First-principles data

With r2SCAN meta-GGA, we obtain for ZnBiO3 in R3 a maximum polar LO phonon wavenumber of 587 1/cm.
With HSE06 + SOC, we obtain for electrons in the conduction band of AgGeF5 in C2/c a thermoelectric power at 300 K and a carrier density of 1e+18 cm⁻³ of -416 μV K⁻¹, a thermoelectric power at 300 K and a carrier density of 1e+19 cm⁻³ of -224 μV K⁻¹ and a thermoelectric power at 300 K and a carrier density of 1e+20 cm⁻³ of -74 μV K⁻¹.
With r2SCAN+rVV10, we obtain for Ag2Cs3Br6 in I4/mmm a CIE 1976 lightness of 32, a CIE a* of 5, a CIELAB b* of 4 and a C* of 7.
Calculations on Ir12Y2Si7 in P-3 with r2SCAN meta-GGA yield an optical reflectivity R at 450 nm of 49 %, an optical reflectivity R at 550 nm of 52 %, an optical reflectivity R at 633 nm of 54 % and an optical reflectivity R at 650 nm of 55 %.
Calculations on Cr2AlBaO8 in P1 with r2SCAN+U shifted to the HSE06 gap yield a long-wavelength index of refraction of 2.29, a high-frequency relative permittivity of 5.23, a refractive index at 589 nm of 1.56, a birefringence Δn at long wavelengths of 0.414, a birefringence at a wavelength of 589 nm of 1.469 and an absorption threshold for vertical transitions at α = 1 μm⁻¹ of 1.58 eV.
With r2SCAN meta-GGA, we obtain for lanarkite-type dilead molybdate an electron self-trapping energy of 0.55 eV, a self-trapped electron level depth of 1.55 eV and a self-trapping energy of a metal- or metalloid-centered electron polaron of 0.55 eV.
Calculations on Al11O15N in P1 with r2SCAN meta-GGA yield an energy above hull (E_hull) of 53 meV/atom, an atomisation energy per atom of 6.35 eV per atom and a mass density of 3.69 g cm⁻³.
With HSE06 hybrid DFT, we obtain for interstitial Cu in amorphous Si3N4 (mean over sites) (remark: this method failed its lab check in oxides; a learned potential made the glass) an effective Hubbard U in charge state 0 of -0.26 eV.
Calculations on Y3Ir8Zn in R3m with r2SCAN meta-GGA yield a principal EFG component Vzz at the Zn site of -1.90 ×10²¹ V/m², an electric field gradient asymmetry η at the zinc nucleus of 0.00, a size of the Zn NMR quadrupolar coupling CQ of 5.61 MHz and a max. NQR freq. (Zn) of 1.68 MHz.
Calculations on BaZrGe2O7 in C2 with r2SCAN meta-GGA yield a total (electronic + ionic) dielectric constant of 13.7.
Calculations on Ba4P2IBr in P2/m with MN15-L yield a theoretical energy gap of 1.21 eV.
With r2SCAN+rVV10, we obtain for ordered Ba0.25Ca0.75S in P4/mmm an energy separation ΔE to the next valence band of 0.00 eV.
Calculations on VMoAu in C2/m with r2SCAN meta-GGA yield a shear modulus μ of 55.3 GPa, a modulus of elasticity in tension of 150 GPa, a ν of 0.36, a mass density of 12.1 g cm⁻³, a bulk modulus of elasticity of 172 GPa and a universal anisotropic index of 1.8.
Calculations on Sn2CuPtLa in P2_1/m with anisotropic Eliashberg theory in r2SCAN yield a r2SCAN superconducting critical temperature from the anisotropic Eliashberg equations of 0.5 K.
Calculations on Ni6Zr3Si5 in Pmmn with r2SCAN meta-GGA yield a mean net atomic charge of Zr from Bader analysis of 1.68 e, a mean net atomic charge of Ni from Bader analysis of -0.60 e and a mean net atomic charge of Si from Bader analysis of -0.28 e.
Calculations on Ba2PdPt3In4 in P-4m2 with r2SCAN meta-GGA yield an energy width ΔE of the hyperbolic window of 0.00 eV and an absorptive part ε2 of the interband dielectric function averaged from 800 to 2500 nm of 33.